| Formula | Symmetry | System | Method | Remark | Result |
|---|---|---|---|---|---|
| CrMo4 | #87 | - | PET-OMat-S (machine-learned potential) | - | VRH shear modulus G 103.6 GPa; isotropic Young's modulus in the Voigt–Reuss–Hill (VRH) scheme 271.7 GPa; second-order elastic constant C11 389.4 GPa; second-order elastic constant C12 183.3 GPa; second-order elastic constant C13 147.9 GPa; second-order elastic constant C33 421.0 GPa |
| PuYCsI6 | #149 | - | r2SCAN+rVV10 | - | ab-plane effective electron mass 5.7 mₑ; electron effective mass me* along the c direction 6.9 mₑ |
| matlockite-type BaClF | - | - | r2SCAN | without LO-TO splitting | highest Γ-point phonon frequency 284 1/cm |
| AlZn2Zr3 | #65 | - | r2SCAN | - | CIE L* 80; a* 1; CIELAB b* 1; C* 1 |
| PtF4 | #19 | - | r2SCAN | - | calculated smallest valence-to-conduction band separation at the same k-point 1.54 eV; calculated SOC-corrected band gap 1.40 eV |
| Ga2NiLa | #65 | - | r2SCAN | - | ΔEf -0.67 eV/atom |
| TiMg2O4 | #91 | Ti monovacancy (V_Ti) | r2SCAN with HSE06 band edges | further charges may be stable | (-2/-3) thermodynamic transition level above the valence band edge 2.60 eV; (-2/-3) thermodynamic transition level below the conduction band edge 2.63 eV; (-3/-4) thermodynamic transition level above the valence band edge 3.33 eV; (-3/-4) thermodynamic transition level below the conduction band edge 1.90 eV |
| Y4AsSe3 | I4/mmm | - | r2SCAN | - | 4d-projected electron count per Y site in the occupied bands 2.1; 4s-projected electron count per As site in the occupied bands 1.5; occupied As 4s band center relative to the Fermi level -11.70 eV; 4p-projected electron count per As site in the occupied bands 3.9; occupied As 4p band center relative to the Fermi level -3.55 eV; 4p-projected electron count per Se site in the occupied bands 4.6 |
| PrOI | #129 | at 600 K | r2SCAN+rVV10 | - | median mean free path Λ of thermal energy carriers 12 nm; median vg of heat-carrying phonons 2.2 km/s; median τ of heat-carrying phonons 6.0 ps |
| Ti3Mn2Pd | P4/mmm | - | r2SCAN-L | - | average volume per atom 13.9 A^3/atom |
| BaGdO2F | Imma | - | PBEsol, at the excited state's structure | - | energy depth of the 5d state of trivalent cerium below the conduction-band edge 0.69 eV |
| Li3Ni(BO3)2 | P-1 | - | r2SCAN+U | - | energy above hull (E_hull) 79 meV atom⁻¹; mass density 2.80 g/cc |
| 4H-SiC | #186 | P substituting for Si adjacent to Al substituting for Si (P_Si–Al_Si) | HSE06 | - | binding energy (> 0 is attractive) for Al_Si′ + P_Si• → (Al_Si-P_Si)× 0.50 eV |
| SbSeI | #62 | - | r2SCAN+rVV10 | - | elastic constant C11 30.4 GPa; elastic constant C12 10.6 GPa; elastic constant C13 12.4 GPa; elastic constant C22 58.5 GPa; elastic constant C23 15.3 GPa; elastic constant C33 30.3 GPa |
| C9H13Cl2NO2 | P21 | - | r2SCAN+rVV10 | - | average electron effective mass 5.40 mₑ |
| Tl(0001) on InTaO4(010) (wolframite structure) | - | - | r2SCAN+rVV10 | this method failed a lab check: a work of adhesion's change between two substrates | W_sep 0.68 J/m^2; Wad (capped at 2γ_metal) 0.68 J/m^2; θc 64 degrees |